r²SCAN gives Ca2Pd4Sn3Sb in P-4m2 an optical dielectric constant (real part, 633 nm) of -9.5 and an imaginary part of the relative permittivity at 633 nm of 9.7.
SOGGA gives neutral tantalum on the niobium site (site 1 of 2) in rhombohedral TiNb2Ta2C5 in R3m (supercell size: 40 atoms, reference: pure elements) (remark: doubtful: it includes the strain energy of another functional's geometry) a defect formation enthalpy ΔHf of -0.07 eV.
HISS predicts that orthorhombic SiS2 in Pna21 (+1.5% equibiaxial strain in (001)) has a softest optical mode frequency at q = 0 (negative if unstable) of 92.75 cm⁻¹.
PBEsol+DMFT at 600 K with a fixed double counting predicts that tetragonal TiFe3N4 in I-42m has a minimum of the magnetic-ion character at the VBM and at the CBM (DMFT, 0 if gapless or if the gap is set by a wide band) of 0.00 %.